Computed values

Compound & Symmetry & Functional & Result \\
\hline
C (100) [Fd$\bar{3}$m] on an AlGaAs$_{2}$ (001) [P$\bar{4}$m2] [zincblende (100)] substrate & - & r2SCAN+rVV10 & shortest interatomic distance across the interface 2.01 angstrom \\
SrIn2As2 & P63/mmc & BLYP & c$_{33}$ 72.7 GPa; c$_{44}$ 23.9 GPa; c$_{66}$ 27.1 GPa \\